DFT results

Ba4BiSbO (space group Cmcm) by r2SCAN+rVV10 => incompressibility 37 GPa
Ta3SnB2 (space group P63/mmc) by r2SCAN => incompressibility 195 GPa
Sc6AlGaN8 (space group C2) by PET-OMAD-S (machine-learned potential) => incompressibility 208 GPa
Hf3ZnO (space group Cmcm) by r2SCAN => incompressibility 161 GPa
ZrPd3In2 (space group P4/mmm) by r2SCAN => incompressibility 129 GPa
Ba4Al4Ge3Si (space group P-6m2) by r2SCAN+rVV10 => incompressibility 51 GPa
Sr3B6O11F2 (space group P21) by r2SCAN => incompressibility 92 GPa
CaTi16C8As7 (space group P-6m2) by r2SCAN => incompressibility 158 GPa